Simulation summary

Crystal	Symmetry	Method	Result
AlInSc2O6	Cm	PBEsol	volume of the unit cell (20 atoms) 221.8 Å³
Cd2Hg2SeTeS2	Cm	SevenNet-0+D3(BJ) (machine-learned potential)	volume of the conventional unit cell 456.8 Å³; number of atoms in the cell 16
KSbF6 (potassium hexafluoroantimonate)	Fm-3m	HSE06	cell volume V 753.7 Å³; number of atoms in the cell 32
CeAgO	P4/nmm	HSE06	cell volume (Z = 2) 125.6 Å³; volume per atom 20.93 Å³
Cd3Ag	Cmmm	PET-OMat-S (machine-learned potential)	volume of the conventional unit cell 167.4 Å³; number of atoms in the cell 8; volume per atom 20.92 Å³
Mn7Si2B6	Pmmn	r2SCAN	cell volume V 266.1 Å³; number of formula units Z 2
TaB2F8	C2/m	rVV10	unit-cell volume 304.8 Å³; number of atoms in the cell 22
TaNbGe	I4mm	SOGGA	cell volume V 99.52 Å³; number of formula units Z 2
Ga8Te12S3	C2/c	r2SCAN+rVV10	volume of the conventional unit cell (92 atoms) 2613 Å³
SmScO3	Pnma	r2SCAN	cell volume (20 atoms) 253.8 Å³; volume per atom 12.69 Å³
Mo3S2SeTe3	Cm	PET-OMAD-S+D3(BJ) (machine-learned potential)	volume of the unit cell (Z = 2) 356.5 Å³; volume per atom 19.81 Å³
Ba2MgAu	P4/mmm	HSE06	volume of the conventional unit cell (4 atoms) 148.0 Å³